Calculations on Nb6NiGa [Pm-3, No. 200] with DFT (PBEsol) yield a unit cell volume of 130.6 Å³ and a number of formula units Z of 1. Calculations on V2TaNbO8 [C2/m, No. 12] with DFT-LDA yield a volume of the unit cell (24 atoms) of 253.4 Å³. With r²SCAN+D3(BJ), we obtain for TaNb2WS8 [Pmm2] a unit cell volume (12 atoms) of 229.6 Å³ and a volume per atom of 19.14 Å³. With DFT (PBE), we obtain for Ti7Pt2B10 [Cmmm] a unit cell volume of 383.0 Å³ and a number of formula units Z of 2.